When Rb₂NaCuCl₆ [Fm3̄m, no. 225] is calculated with HSE, the formation energy is -1.4 eV per atom.